Simulation summary

Formula  Space group  Case  Method  Remark  Result  experiment
NaP5  Pnma, No. 62  -  strained cells' levels (r2SCAN, without spin-orbit coupling)  -  holes' deformation potential 1.1 eV  -
Ag2CdSiTe3Se  Cm  -  r2SCAN+rVV10  -  isochoric specific heat at 298 K 0.233 J/(g K)  -
EuGdAuTe3  P21/m, No. 11  -  r2SCAN+rVV10  -  plasma frequency 0.47 eV; rms Fermi velocity 1.40 ×10⁵ m/s; resistivity times mean free path 507 ×10⁻¹⁶ Ω m²; lowest plasma frequency 0.22 eV; highest plasma frequency 0.59 eV; resistivity times mean free path along best axis 358 ×10⁻¹⁶ Ω m²  -
KAlTe2  P42/m, No. 84  -3% biaxial strain in the (001) plane  SOGGA  -  mean electron effective mass 0.66 m_e  -
NaYSSe  R3m, No. 160  +4.5% shear strain between [0001] and [1-100]  HSE06+BSE  -  binding energy of the lowest direct exciton 0.534 eV; energy of the lowest bright exciton 3.218 eV; onset of strong absorption (10 per μm) 3.094 eV; reflectance at 589 nm 20.37 %; refractive index at 589 nm 2.645  -
ZnWF6  R-3  -  DFT-r2SCAN  -  volume 13 Å³/atom  -
Ba4Hf3O10  I4/mmm, No. 139  substitutional F impurity at the O site (F_O), site 4e at 0 0 0.21, in the growth that favours it most  r2SCAN with HSE06 band edges  -  formation energy with Fermi level at valence band top (charge +1) -3.60 eV; formation energy with Fermi level at valence band top (charge 0) 1.58 eV  -
Pd2AuZn5  I4/mmm  -  DFT-r2SCAN  -  colour CIELAB (L*) 87; colour CIELAB (a*) 7; colour CIELAB (b*) 18; colour CIELAB (C*) 19  -
Ti4AlC2S  P-6m2, No. 187  -  DFT-r2SCAN  metallic, and in good metals electrons carry most of the heat  electronic thermal conductivity by Wiedemann Franz at 300 K 42 W/(m K); bulk over shear modulus 1.22; longitudinal sound speed 8.87 km/s; transverse sound speed 5.55 km/s; mean sound speed 6.12 km/s; Debye temperature 771 K; minimum lattice thermal conductivity 2.0 W/(m K)  -
LaIr2Sn2  P4/nmm  -  DFT-r2SCAN  -  interband ε2 (3 eV) 11; interband ε2 (5 eV) 8.2  -
β-Ca3Al2N4  -  -  DFT-r2SCAN  -  shear modulus 75.8 GPa; Young's modulus 188 GPa; Poisson ratio 0.24; density 3.21 g/cm³; hydrostatic bulk modulus 120 GPa; universal anisotropy index 0.48  Ca3Al2N4 (monoclinic, second polymorph): density 3.166 g/cm³ (single crystal, calculated from X-ray cell)
Ti5Ge3  P63/mcm, No. 193  dilute limit of Ga doping  DFT-r2SCAN  it replaces Ge  heat of solution at saturation -0.04 eV; change of volume 0.6 Å³ per solute atom  -
Ta3Sn  P4/mmm, No. 123  -  DFT-r2SCAN  -  bulk modulus 189 GPa  -
InAlS2  Cm, No. 8  -  DFT-PBEsol  -  formation energy -0.8 eV/atom  -
ZrPdAgTl  F-43m, No. 216  -  OFR2  -  density of states within about 0.2 eV of the Fermi level 0.382 states/eV per atom; mean Fermi velocity 5.255 10⁵ m/s  -
Pt(001)/polar orthorhombic hafnia-structured ZrO2(100) stack  -  -  r2SCAN+rVV10 with HSE06 band edges  -  electron barrier 2.18 eV  -
VNi2PdPt  P21/m  -  DFT-r2SCAN  -  field gradient Vzz (V) 1.21 ×10²¹ V/m²; quadrupole coupling size (V) 1.53 MHz; highest NQR line (V) 0.327 MHz; field gradient Vzz (Pd) 6.68 ×10²¹ V/m²; field gradient's asymmetry (Pd) 0.02  -
Cu(Mg) alloy at 750 K  -  -  DFT-r2SCAN  -  free energy of segregation to grain boundaries -0.446 eV; segregation energy at the deepest site -0.618 eV; volume added per dissolved atom 5.38 Å³  -
Nb3Se4  P63/m  dilute Si solute  DFT-r2SCAN  it replaces Se; with a chemical potential of -1.76 eV for the replaced atom  heat of solution from its element -0.04 eV  -
GaSiAsSe  P3m1  -  r2SCAN+rVV10  -  mean Bader charge (Ga) 0.78 e; mean Bader charge (Si) 0.77 e; mean Bader charge (As) -0.81 e; mean Bader charge (Se) -0.73 e  -
LiSrSnN  I4mm, No. 107  -  DFT-r2SCAN  -  wavelength (dip in reflectance) 560 nm; reflectance (dip in reflectance) 24 %  -
Heusler Ru2TiSi  -  -  DFT-r2SCAN  -  energy above hull 0.0 meV/atom; cohesive energy 6.45 eV/atom; density 8.72 g/cm³  -
GeAs2Se4  R-3m, No. 166  -  r2SCAN+rVV10  -  bulk modulus 44 GPa  -
BaLaMnS4  Cmcm, No. 63  -  DFT-r2SCAN  -  net magnetic moment 0.6 μB/atom  -